First-principles data

| Crystal | Symmetry | Case | Functional | Remark | Result |
|---|---|---|---|---|---|
| calcium copper sulfide (CaCu2S2) | P-3m1 | S interstitial (S_i) | r2SCAN with HSE06 band edges | further charges may be stable | zero phonon line (hole capture at charge -2) 1.65 eV; relaxation energy (hole capture at charge -2) 0.30 eV; mean phonon energy (hole capture at charge -2) 24 meV; lower bound on the Huang Rhys factor (hole capture at charge -2) 12.5; classical barrier to nonradiative capture (hole capture at charge -2) 1.52 eV; emission peak if radiative (hole capture at charge -2) 1.35 eV |
| Sr3WO6 (tristrontium tungstate) | P2_1/c | Ho incorporated on the Sr sublattice (HoSr), site 2a at 0 0 0 | r2SCAN with HSE06 band edges | further charges may be stable | zero phonon line (hole capture at charge 0) 3.83 eV; relaxation energy (hole capture at charge 0) 0.89 eV; mean phonon energy (hole capture at charge 0) 78 meV; lower bound on the Huang Rhys factor (hole capture at charge 0) 11.5; classical barrier to nonradiative capture (hole capture at charge 0) 2.42 eV; emission peak if radiative (hole capture at charge 0) 2.94 eV |
| SrZnO2 (strontium zinc oxide) | Pnma | N incorporated on the O sublattice (NO), site 4c at 0.26 0.25 0.46 | HSE06 | - | zero phonon line (hole capture at charge -1) 2.09 eV; relaxation energy (hole capture at charge -1) 0.89 eV; mean phonon energy (hole capture at charge -1) 49 meV; lower bound on the Huang Rhys factor (hole capture at charge -1) 18.3; classical barrier to nonradiative capture (hole capture at charge -1) 0.41 eV; emission peak if radiative (hole capture at charge -1) 1.20 eV |
| Ra2In2O5 | Ima2 | Mg on In's site, site 4b at 0.25 0.56 0.02 | r2SCAN with HSE06 band edges | further charges may be stable | zero phonon line (electron capture at charge 0) 1.15 eV; relaxation energy (electron capture at charge 0) 0.92 eV; mean phonon energy (electron capture at charge 0) 35 meV; lower bound on the Huang Rhys factor (electron capture at charge 0) 26.4; classical barrier to nonradiative capture (electron capture at charge 0) 0.01 eV |
| YScO3 (yttrium scandate) | Ibca | Sc interstitial (Sc_i) | DD-RSH-CAM | further charges may be stable | zero phonon line (hole capture at charge +2) 5.30 eV; relaxation energy (hole capture at charge +2) 0.98 eV; mean phonon energy (hole capture at charge +2) 66 meV; lower bound on the Huang Rhys factor (hole capture at charge +2) 14.9; classical barrier to nonradiative capture (hole capture at charge +2) 4.74 eV; emission peak if radiative (hole capture at charge +2) 4.31 eV |
| ordered Mg0.25Cd0.75O | P-43m | O interstitial (O_i) | r2SCAN with HSE06 band edges | - | zero phonon line (hole capture at charge 0) 0.92 eV; relaxation energy (hole capture at charge 0) 0.40 eV; classical barrier to nonradiative capture (hole capture at charge 0) 0.16 eV; emission peak if radiative (hole capture at charge 0) 0.51 eV |
| apatite-type Ba5V3O12F | - | La incorporated on the Ba sublattice (La_Ba), site 4f at 1/3 2/3 0.0 | r2SCAN with HSE06 band edges | further charges may be stable | zero phonon line (hole capture at charge 0) 4.78 eV; relaxation energy (hole capture at charge 0) 0.42 eV; mean phonon energy (hole capture at charge 0) 76 meV; lower bound on the Huang Rhys factor (hole capture at charge 0) 5.5; emission peak if radiative (hole capture at charge 0) 4.36 eV |
| C-type lutetium pyrosilicate | - | N incorporated on the O sublattice (NO), site 2c at 0 0 0.5 | r2SCAN with HSE06 band edges | - | zero phonon line (electron capture at charge 0) 3.66 eV; relaxation energy (electron capture at charge 0) 1.28 eV; mean phonon energy (electron capture at charge 0) 84 meV; lower bound on the Huang Rhys factor (electron capture at charge 0) 15.3; emission peak if radiative (electron capture at charge 0) 2.38 eV |
| rubidium sodium holmium fluoride (Rb2NaHoF6) | I4/m | Nd incorporated on the Na sublattice (NdNa) | r2SCAN with HSE06 band edges | - | zero phonon line (hole capture at charge +1) 7.20 eV; relaxation energy (hole capture at charge +1) 1.90 eV; mean phonon energy (hole capture at charge +1) 31 meV; lower bound on the Huang Rhys factor (hole capture at charge +1) 61.2; classical barrier to nonradiative capture (hole capture at charge +1) 3.70 eV; emission peak if radiative (hole capture at charge +1) 5.30 eV |
| GaAl3N4 | Pmn21 | N on Ga's site | r2SCAN with HSE06 band edges | - | zero phonon line (electron capture at charge 0) 2.51 eV; relaxation energy (electron capture at charge 0) 2.41 eV; mean phonon energy (electron capture at charge 0) 41 meV; lower bound on the Huang Rhys factor (electron capture at charge 0) 59.5; classical barrier to nonradiative capture (electron capture at charge 0) 0.00 eV |
| Cu2CdGeSe2S2 | C2 | Sb incorporated on the Ge sublattice (SbGe) | r2SCAN with HSE06 band edges | - | zero phonon line (hole capture at charge 0) 0.79 eV; relaxation energy (hole capture at charge 0) 0.22 eV; mean phonon energy (hole capture at charge 0) 22 meV; lower bound on the Huang Rhys factor (hole capture at charge 0) 10.0; classical barrier to nonradiative capture (hole capture at charge 0) 0.36 eV; emission peak if radiative (hole capture at charge 0) 0.57 eV |
| silver zinc vanadium oxide (AgZnVO4) | I-4 | Co incorporated on the Zn sublattice (Co_Zn) | r2SCAN with HSE06 band edges | further charges may be stable | zero phonon line (electron capture at charge +1) 2.51 eV; relaxation energy (electron capture at charge +1) 0.48 eV; mean phonon energy (electron capture at charge +1) 86 meV; lower bound on the Huang Rhys factor (electron capture at charge +1) 5.6; classical barrier to nonradiative capture (electron capture at charge +1) 2.15 eV; emission peak if radiative (electron capture at charge +1) 2.03 eV |
| ordered PbZr0.5Ti0.5O3 | R3m | Nb incorporated on the Zr sublattice (NbZr) | r2SCAN with HSE06 band edges | - | zero phonon line (hole capture at charge 0) 3.26 eV; relaxation energy (hole capture at charge 0) 0.67 eV; mean phonon energy (hole capture at charge 0) 63 meV; emission peak if radiative (hole capture at charge 0) 2.59 eV; emission width at 300 K (hole capture at charge 0) 0.53 eV |
| calcium yttrium sulfide (CaY2S4) | Pnma | Y monovacancy (VY), site 4c at 0.39 0.25 0.92 | r2SCAN with HSE06 band edges | further charges may be stable | zero phonon line (electron capture at charge -2) 1.26 eV; relaxation energy (electron capture at charge -2) 0.63 eV; mean phonon energy (electron capture at charge -2) 32 meV; lower bound on the Huang Rhys factor (electron capture at charge -2) 19.8; classical barrier to nonradiative capture (electron capture at charge -2) 0.16 eV; emission peak if radiative (electron capture at charge -2) 0.63 eV |
| ordered Hf0.25Ti0.75O2 | P-1 | O monovacancy (VO), site 2i at 0.42 0.63 0.65 | r2SCAN with HSE06 band edges | further charges may be stable | zero phonon line (hole capture at charge +1) 3.16 eV; relaxation energy (hole capture at charge +1) 0.40 eV; mean phonon energy (hole capture at charge +1) 72 meV; lower bound on the Huang Rhys factor (hole capture at charge +1) 5.5; classical barrier to nonradiative capture (hole capture at charge +1) 4.75 eV; emission peak if radiative (hole capture at charge +1) 2.76 eV |
| Y2O2Te (yttrium oxytelluride) | I4/mmm | O monovacancy (VO) | r2SCAN with HSE06 band edges | further charges may be stable | zero phonon line (electron capture at charge +2) 1.13 eV; relaxation energy (electron capture at charge +2) 0.78 eV; mean phonon energy (electron capture at charge +2) 36 meV; lower bound on the Huang Rhys factor (electron capture at charge +2) 21.4; classical barrier to nonradiative capture (electron capture at charge +2) 0.04 eV |